crystal & symmetry & method & result \\
\hline
TaNb2N3 (tantalum niobium nitride) & P-6m2 & PBEsol & unit-cell volume (6 atoms) 63.89 Å³ \\
NbMo5PtIr & Pmm2 & PET-MAD-S 1.6 (machine-learned potential) & unit-cell volume (Z = 1) 125.7 Å³ \\
La5Cu2Sn & I4/mcm & r2SCAN & unit-cell volume 946.9 Å³; number of atoms in the cell 32; volume per atom 29.59 Å³ \\
Cu2AlGaO4 (copper aluminum gallium oxide) & P-31m & PBEsol & unit-cell volume 249.5 Å³; number of formula units Z 3 \\
FGaHP & P-3m1 & r²SCAN+rVV10 & unit-cell volume (8 atoms) 137.8 Å³ \\
Pd5Sn & R32 & r²SCAN+SOC & unit-cell volume (hexagonal axes) 281.2 Å³; number of formula units Z 3; volume per atom 15.62 Å³ \\
intermetallic MnCo2 & Cmcm & r2SCAN & unit-cell volume 140.5 Å³; number of formula units Z 4 \\
ScGdO3 & P3m1 & PBEsol & unit-cell volume 62.21 Å³; number of atoms in the cell 5 \\
NaBiF6 (sodium bismuth fluoride) & Fm-3m & r2SCAN & unit-cell volume 622.1 Å³; number of formula units Z 4 \\
CeCoC2 (cerium cobalt carbide) & Cc & PBEsol & unit-cell volume (Z = 4) 195.5 Å³ \\
Ag2LiSbSe4 & I-42m & rMS-RPBEl & unit-cell volume (Z = 2) 449.6 Å³ \\
CoGeP & F-43m & r2SCAN & unit-cell volume (12 atoms) 164.5 Å³; volume per atom 13.71 Å³ \\